Simulation summary

NiAs-type RhBi [P63/mmc]; PBEsol; entropy at 298.15 K: 86.48 J/(mol K)
(0 1 0) orthorhombic La2FeGe4 surface [Amm2], 8.7 Å film; PBEsol+DMFT; electronic specific heat coefficient: 23.520 mJ/(mol K²)
tetragonal Pt3Ni2In [P4/mmm]; PBEsol+DMFT; electronic specific heat coefficient: 45.810 mJ/(mol K²)
BaCuSO [Pmmm]; PBEsol+DMFT; electronic specific heat coefficient: 4.520 mJ/(mol K²)
hexagonal SnNb3S6 [P63/mcm]; r2SCAN; constant-volume heat capacity at 50 K: 44 J/(mol K); constant-volume heat capacity at 100 K: 109 J/(mol K); constant-volume heat capacity at 200 K: 190 J/(mol K); constant-volume heat capacity at 298 K: 219 J/(mol K); constant-volume heat capacity at 600 K: 241 J/(mol K); constant-volume heat capacity at 1000 K: 246 J/(mol K)
monticellite (CaMgSiO4); r2SCAN; phonon entropy at 50 K: 2.8 J/(mol K); phonon entropy at 100 K: 18.9 J/(mol K); phonon entropy at 200 K: 64.4 J/(mol K); phonon entropy at 298 K: 107.1 J/(mol K); phonon entropy at 600 K: 205.1 J/(mol K); phonon entropy at 1000 K: 288.4 J/(mol K); vs observed: standard entropy = 110.46 J/(mol K) (monticellite, 298.15 K)
Ti2TaNi2Al5 [P4/mbm], (101) surface, 5.3 Å film; PBEsol+DMFT; electronic specific heat coefficient: 23.10 mJ/(mol K²)
tetragonal La5Ag4Ga [P4/mmm]; r2SCAN; energy above the convex hull: 17 meV per atom; atomisation energy per atom: 3.73 eV/atom; total density of states (TDOS) at EF: 0.76 per eV per atom; unrenormalised electronic heat capacity coefficient: 18.0 mJ/(mol K²); density: 7.20 g/cm³
amorphous Fe74B18Co5Nb2Cu1; r2SCAN (remark: a learned potential made the glass; some cells are partly ordered); vibrational entropy at 300 K: 3.05 k_B per atom; zero-point energy: 47.7 meV per atom
orthorhombic BiCu3S4 [Pmn21]; r2SCAN; energy above the convex hull: 39 meV per atom; atomisation energy per atom: 3.51 eV/atom; total density of states (TDOS) at EF: 0.78 per eV per atom; unrenormalised electronic heat capacity coefficient: 14.72 mJ/(mol K²); density: 5.44 g/cm³; E_form (SOC): -0.258 eV/atom
PtPd2Al [P4/mmm], on the lattice of PtPd2In; PBEsol+DMFT; electronic specific heat coefficient: 5.724 mJ/(mol K²)
cubic Cs4PaNp3S12 [Im-3m]; r2SCAN+rVV10; energy above the convex hull: 56 meV per atom; atomisation energy per atom: 4.70 eV/atom; total density of states (TDOS) at EF: 0.21 per eV per atom; unrenormalised electronic heat capacity coefficient: 10.0 mJ/(mol K²); density: 5.40 g/cm³; E_form (SOC): -1.626 eV/atom